DFT results

crystal; space group; system; method; result
lead technetium fluoride Pb2TcF8; #12; -; r²SCAN; "Vzz(Pb) 16.5 ×10²¹ V/m²; asymmetry parameter η of the Pb EFG tensor 0.85; Vzz(Tc) -6.76 ×10²¹ V/m²; asymmetry parameter η of the Tc EFG tensor 0.06; Tc NQCC (absolute value) 21.1 MHz; highest-frequency Tc NQR line 3.51 MHz"
hafnium iron phosphide HfFeP; #62; double counting: fixed, bands: r2scan, kelvin: 600; r2SCAN+DMFT at 600 K with a fixed double counting; DMFT magnetic-ion character of the band-edge states (lesser of the two edge values, 0 if there is no gap or a broad band defines it) 0.00 %
Al3N2P; #36; -; r²SCAN; enthalpy of formation -1.22 eV per atom
Sr2Ir2GaSn3; Cm; -; r²SCAN; "shortest Ir–Ga distance 2.59 angstrom; shortest Ir–Sn distance 2.69 angstrom; shortest Sr–Ir distance 3.14 angstrom"